Simulation summary

| Compound | Space group | Case | Functional | Remark | Result |
|---|---|---|---|---|---|
| orthorhombic As$_2$CrFe | Pnnm | - | r2SCAN | - | chromium 3d density of states at the Fermi energy per eV per chromium atom 0.26; iron 3d density of states at the Fermi energy per eV per iron atom 1.23; arsenic 4s density of states at the Fermi energy per eV per arsenic atom 0.013; arsenic 4p density of states at the Fermi energy per eV per arsenic atom 0.18 |
| monoclinic Ir$_4$RaS$_8$ | C2/m | - | r2SCAN | - | zz component of the Ra electric-field-gradient tensor in its principal axis system 44.0 ×10²¹ V/m²; (V$_{xx}$ − V$_{yy}$)/V$_{zz}$ at the Ra site 0.97 |
| tetragonal Mn$_{12}$Ti | P$\bar{4}$m2 | - | r2SCAN | - | zz component of the Ti electric-field-gradient tensor in its principal axis system 1.40 ×10²¹ V/m²; (V$_{xx}$ − V$_{yy}$)/V$_{zz}$ at the Ti site 0.28; absolute value of the nuclear quadrupole coupling constant of titanium 8.35 MHz; frequency of the uppermost Ti NQR line 1.78 MHz |
| β-Al0.5In0.25Ga1.25O3/β-AlGaO3 on β-Ga2O3(−201) | - | - | a dielectric-dependent hybrid + SOC | - | conduction-band offset (β-AlGaO$_3$ minus β-Al$_{0.5}$In$_{0.25}$Ga$_{1.25}$O$_3$) 0.522 eV; computed band gap of β-Al$_{0.5}$In$_{0.25}$Ga$_{1.25}$O$_3$ 5.18 eV; computed band gap of β-AlGaO$_3$ 6.05 eV |
| CaPd3P | P4/nmm | - | r2SCAN | metallic, and in good metals electrons carry most of the heat | Pugh's ratio B/G 2.83; longitudinal sound velocity v$_L$ 4.85 km s⁻¹; transverse acoustic velocity 2.38 km s⁻¹; Debye-averaged speed of sound 2.67 km s⁻¹; Debye temp. 305 K; glass limit of κ$_{lat}$ 0.79 W/(m·K) |
| Mg4SSe3 | Pm-3m | -1.5% uniaxial strain along [001], other dimensions held | PBEsol | - | ε$_s$ 18 |
| monoclinic Li$_3$Se$_6$SmY$_2$ | C2/m | - | r2SCAN | - | electron band mass 0.46 m_0 |
| Ta3NbGe2C2 | P3m1 | - | r2SCAN | - | tantalum 5d density of states at the Fermi energy per eV per tantalum atom 0.38; niobium 4d density of states at the Fermi energy per eV per niobium atom 0.48; germanium 4s density of states at the Fermi energy per eV per germanium atom 0.024; germanium 4p density of states at the Fermi energy per eV per germanium atom 0.24; carbon 2p density of states at the Fermi energy per eV per carbon atom 0.085 |
| NiAs-type CrSe | P63/mmc | - | r2SCAN | - | chromium 3d density of states at the Fermi energy per eV per chromium atom 0.37; selenium 4p density of states at the Fermi energy per eV per selenium atom 0.20 |
| Dy2O2(SO4) | C2/c | - | r2SCAN | - | effective mass of electrons along the crystallographic b axis 0.72 m_0; effective electron mass at 3° to the c direction 0.95 m_0; effective electron mass at 3° to the a* axis 3.0 m_0 |
| LaRuIrGa2 | I-4m2 | - | r2SCAN | - | N(E$_F$) including spin-orbit coupling 0.32 per eV per atom |
| FeCu3 | R-3m | - | r2SCAN | - | J$_s$ 0.71 T; spin polarisation P(E$_F$) -37 % |
| rhombohedral CdRb$_2$S$_8$U$_3$ | R3m | - | r2SCAN+rVV10 | - | closest Cd–S contact distance 2.68 Å; closest U–S contact distance 2.70 Å; closest Rb–S contact distance 3.12 Å |
| cubic Rh$_{15}$SnY$_{16}$(111) surface | Fm$\bar{3}$m | - | r2SCAN | - | E$_{surf}$ 1.4 J m⁻² |
| orthorhombic Ag$_2$Au$_{10}$Ca | Fmmm | - | r2SCAN | - | free-carrier plasma frequency 5.17 eV; root mean square (RMS) electron velocity on the Fermi surface 9.24 ×10⁵ m/s; λ × ρ$_0$ 18.0 ×10⁻¹⁶ Ω m²; plasma frequency along the direction where it is lowest 4.82 eV; maximum plasma frequency 5.50 eV; ρ$_{0λ}$ along the best axis 16.7 ×10⁻¹⁶ Ω m² |
| hexagonal B$_6$Hf$_2$Nb | P6/mmm | - | r2SCAN | - | ε′(633 nm) 0.77; imaginary part of the dielectric constant at a wavelength of 633 nm 13 |